First-principles data

ZrPd3B (Pm-3m) by LDA → volume of the conventional unit cell 72.30 Å³, number of atoms in the cell 5